Computed values

At the r2SCAN+rVV10 level, PtInF6 (C2/m) (remark: elastically unstable) shows an elastic constant C44 of 3.8 GPa, an elastic constant C55 of 85.7 GPa, an elastic constant C66 of 4.2 GPa, an elastic constant C15 of -38.0 GPa, an elastic constant C25 of 11.0 GPa and an elastic constant C35 of 11.7 GPa.